First-principles data

| Formula | Space group | Method | Fermi-level DOS projected onto Y 4d orbitals (per eV per Y atom) | Fermi-level DOS projected onto Au 5d orbitals (per eV per Au atom) | Fermi-level DOS projected onto Zn 3d orbitals (per eV per Zn atom) |
|---|---|---|---|---|---|
| Au1 Y1 Zn3 | P2₁/m, #11 | DFT (r2SCAN) | 0.80 | 0.065 | 0.008 |